La2Ir2Ni [#71], biaxially strained by +3% in the (001) plane
functional: DFT-r2SCAN
longest Ni bond length in the first coordination shell: 2.611 Å
out-of-plane strain ε_⊥ for the (001) orientation: -2.530 %